Calculated properties

Al2Ag2SeS3 [C2, no. 5] by PBEsol -> cell volume V (16 atoms) 343.3 Å³
C15 Ir2Y by PBE -> cell volume V (Z = 8) 435.6 Å³
Nb6TlTe8 [P-3, no. 147] by r²SCAN -> cell volume V (15 atoms) 374.1 Å³, volume per atom 24.94 Å³
ordered BaMg1.5Zn0.5 [R-3m, no. 166] by LDA -> conventional cell volume (hexagonal axes, 18 atoms) 517.8 Å³
Zn3STe2 [Cmc21, no. 36] by vdW-DF-C09 -> cell volume 612.7 Å³, number of formula units Z 4, volume per atom 25.53 Å³
Ti [Fm-3m, no. 225] by RPBE -> unit cell volume 71.24 Å³, number of atoms in the cell 4
Sn2FeMn5 [Amm2, no. 38] by PBEsol -> unit cell volume 210.5 Å³, number of atoms in the cell 16
CuScCa2O6 [Fm-3m, no. 225] by PBEsol -> unit-cell volume 453.9 Å³, number of atoms in the cell 40
ZrAgRbSe3 [P21/m, no. 11] by r²SCAN+rVV10 -> unit-cell volume (Z = 2) 321.7 Å³
Ga2MgTe2Se2 [C2, no. 5] by MS1 -> unit cell volume 413.6 Å³, number of atoms in the cell 14
Cr2MnTeS3 [Cm, no. 8] by r²SCAN -> conventional cell volume 274.8 Å³, number of atoms in the cell 14
CsCl-type TlI by r²SCAN+rVV10 -> unit cell volume (Z = 1) 73.86 Å³
Nb2AsP [Imm2] by PBEsol -> volume of the unit cell 130.6 Å³, number of formula units Z 2, volume per atom 16.33 Å³
InAsS [P21/m] by r²SCAN+rVV10 -> cell volume V 130.3 Å³, number of atoms in the cell 6
Ga2Au3Y [Pnma, no. 62] by r²SCAN -> conventional cell volume 469.7 Å³, number of atoms in the cell 24
In4Ag [I4/mmm, no. 139] by r²SCAN -> cell volume (Z = 2) 239.1 Å³